DFT results

Al<sub>2</sub>AuTi<sub>3</sub> in No. 123, (110) slab, 6.0 Å film by HSE06 → density of states within about 0.2 eV of the Fermi level 0.655 states/eV per atom
ErNiGa2 in Cmcm by r²SCAN → plasma frequency 4.07 eV, rms Fermi velocity 5.37 ×10⁵ m/s, resistivity times mean free path 16.9 ×10⁻¹⁶ Ω m², lowest plasma frequency 3.30 eV, highest plasma frequency 4.89 eV, resistivity times mean free path along best axis 11.8 ×10⁻¹⁶ Ω m²
AlScLa<sub>2</sub>O<sub>6</sub> in No. 14 by r²SCAN → bulk over shear modulus 1.84, longitudinal sound speed 7.09 km/s, transverse sound speed 3.98 km/s, mean sound speed 4.43 km/s, Debye temperature 575 K, minimum lattice thermal conductivity 1.6 W/(m K)
CrLaGeO<sub>5</sub> in No. 55 by r2SCAN+U and HSE06 → strongest infrared line 483 cm-1, strongest infrared line's intensity 1304 km/mol, total infrared intensity 6342 km/mol, highest polar longitudinal frequency 810 cm-1